- SrC3 (space group P-1, No. 2): r2SCAN+rVV10 unit cell volume 575.2 Å³, number of atoms in the cell 40
- SrS2O6 (space group R3): vdW-DF3-opt1 unit cell volume (hexagonal axes, 27 atoms) 490.6 Å³
- C4H3F2N (space group Pbca, No. 61): vdW-DF3-opt1 unit cell volume 777.9 Å³, number of formula units Z 8
- Sr2VSeS4 (space group P-1, No. 2): r2SCAN+rVV10 unit cell volume (Z = 2) 398.7 Å³
- Cd5S3Se2 (space group Immm): r²SCAN unit cell volume (20 atoms) 428.3 Å³, volume per atom 21.42 Å³
- Mn2Co4Pd (space group R3m): PBEsol unit cell volume (hexagonal axes) 231.5 Å³, number of formula units Z 3
- rock-salt ZnTe (space group Fm-3m): PBEsol unit cell volume 180.7 Å³, number of atoms in the cell 8
- MnSnO4 (space group I41md, No. 109): r²SCAN unit cell volume 255.8 Å³, number of atoms in the cell 24